Calculated properties

## Fe2Co3Ni3 (Pmmm, No. 47)
DFT-PBE results
unit cell volume: 88.80 Å³
number of atoms in the cell: 8

## GdN (Fm-3m)
DFT (r2SCAN) results
cell volume V (8 atoms): 123.0 Å³

## Co2FeMg (P4/mmm, No. 123)
MACE-MPA-0 (machine-learned potential) results
unit cell volume (Z = 1): 50.90 Å³

## Au3In4 (C2/m, No. 12)
DFT (r2SCAN) results
conventional cell volume: 321.0 Å³
number of atoms in the cell: 14

## CoSn-type RhPb
DFT (r2SCAN) results
volume of the unit cell: 125.8 Å³
number of formula units Z: 3
volume per atom: 20.96 Å³

## CaPbMoO5 (Imm2, No. 44)
r2SCAN+rVV10 results
unit cell volume: 277.3 Å³
number of formula units Z: 2

## YZnSb (P63/mmc, No. 194)
r2SCAN+SOC results
volume of the unit cell: 277.5 Å³
number of formula units Z: 4
volume per atom: 23.13 Å³

## L21 Ru2MnGe
DFT (r2SCAN) results
unit cell volume (Z = 4): 213.0 Å³
volume per atom: 13.31 Å³

## Y3Zr3RuBi2 (P-62m)
r2SCAN+rVV10 results
unit-cell volume: 228.4 Å³
number of atoms in the cell: 9

## CdSiCl6 (R-3, No. 148)
DFT (r2SCAN) results
unit cell volume (hexagonal axes): 534.9 Å³
number of formula units Z: 3

## ZnMn2O4 (I41/amd, No. 141)
rev-vdW-DF2 results
unit cell volume (Z = 4): 303.0 Å³
volume per atom: 10.82 Å³

## Hf3ZrO8 (P-42m)
SCAN+rVV10 results
volume of the unit cell: 131.0 Å³
number of formula units Z: 1
volume per atom: 10.92 Å³

## MoAu3 (Pmmn)
PET-OMat-S (machine-learned potential) results
volume of the unit cell (Z = 2): 138.4 Å³

## ScInAl2O6 (R3, No. 146)
MACE-MPA-0 (machine-learned potential) results
volume of the conventional unit cell (hexagonal axes): 316.4 Å³
number of formula units Z: 3

## SrAgBi (I41md, No. 109)
SCAN+rVV10 results
volume of the unit cell: 364.9 Å³
number of formula units Z: 4

## cervantite (SbO2)
PBE0 results
unit cell volume: 312.2 Å³
number of atoms in the cell: 24
volume per atom: 13.01 Å³